First-principles data

Formula; Space group; Method; Result
La3CoAl3Si2; P-62m; DFT (r2SCAN); "modulus of elasticity in shear 45.6 GPa; E 114 GPa; Poisson's ratio 0.25; density 5.20 g/cc; bulk modulus (K) 74.0 GPa; A_U 1.2"
NaFeSe2; C2/c; r2SCAN+rVV10; "modulus of elasticity in shear 6 GPa; E 18 GPa"
orthorhombic Gd₂TiO₅; -; DFT (r2SCAN); "modulus of elasticity in shear 63.2 GPa; E 164 GPa; Poisson's ratio 0.30; density 6.85 g/cc; bulk modulus (K) 133 GPa; A_U 0.23"
Au1 Sn1 Y2; Amm2; DFT (r2SCAN); "modulus of elasticity in shear 42.3 GPa; E 108 GPa; Poisson's ratio 0.27; density 7.87 g/cc; bulk modulus (K) 77.6 GPa; A_U 0.62"
NiCu6Ga; I4/mmm; DFT (r2SCAN); "modulus of elasticity in shear 52.3 GPa; E 142 GPa; Poisson's ratio 0.36; density 9.13 g/cc; bulk modulus (K) 165 GPa; A_U 2.6"
Ca5Zn2Sb; I4/mcm; DFT (r2SCAN); "modulus of elasticity in shear 15.3 GPa; E 39.7 GPa; Poisson's ratio 0.30; density 3.20 g/cc; bulk modulus (K) 32.8 GPa; A_U 2.5"
B4 Ta1 Ti2; Immm; DFT (r2SCAN); "modulus of elasticity in shear 232 GPa; E 535 GPa; Poisson's ratio 0.15; density 7.69 g/cc; bulk modulus (K) 257 GPa; A_U 0.11"
Ru2Rh2Pt; P-3m1; DFT (r2SCAN); "modulus of elasticity in shear 151 GPa; E 387 GPa; Poisson's ratio 0.28; density 14.3 g/cc; bulk modulus (K) 296 GPa; A_U 0.29"